DFT results

Task: estimate the r2SCAN+rVV10 result for columbite CoNb2O6.
Answer: spin moment of Co 2.54 μB